NbSn2 (space group P6422) by PBEsol+DMFT → electronic heat capacity coefficient γ 6.093 mJ/(mol K²)
NiRhAl$_{2}$ (space group Fm$\bar{3}$m) by PBEsol+DMFT → electronic heat capacity coefficient γ 6.120 mJ/(mol K²)
BaRh$_{2}$O$_{6}$ (space group P$\bar{3}$1m) by PBEsol+DMFT → electronic heat capacity coefficient γ 10.512 mJ/(mol K²)
MoAs (space group P$\bar{6}$m2), uniaxially strained by -1% along [0001] by PBEsol+DMFT → electronic heat capacity coefficient γ 2.478 mJ/(mol K²)
AgNbSe3 (space group Cmcm) by PBEsol+DMFT → electronic heat capacity coefficient γ 0.950 mJ/(mol K²)
Sc$_{4}$CoGa$_{3}$ (space group Pmm2) by PBEsol+DMFT → electronic heat capacity coefficient γ 16.464 mJ/(mol K²)
ZrTiZnGa (space group I$\bar{4}$m2) by PBEsol+DMFT → electronic heat capacity coefficient γ 9.476 mJ/(mol K²)
VCo$_{5}$ (space group Cmmm) by PBEsol+DMFT → electronic heat capacity coefficient γ 36.150 mJ/(mol K²)
Nb$_{6}$InSn (space group Pm$\bar{3}$), SL with (m, n) = (1, 1) by PBEsol+DMFT → electronic heat capacity coefficient γ 40.600 mJ/(mol K²)
VMo$_{4}$GeSi$_{2}$ (space group I4/mcm) by PBEsol+DMFT → electronic heat capacity coefficient γ 13.312 mJ/(mol K²)
Ca$_{2}$Rh$_{3}$Sb (space group R$\bar{3}$m) by PBEsol+DMFT → electronic heat capacity coefficient γ 8.874 mJ/(mol K²)
NbWSe$_{5}$ (space group P2$_{1}$/m) by PBEsol+DMFT → electronic heat capacity coefficient γ 3.052 mJ/(mol K²)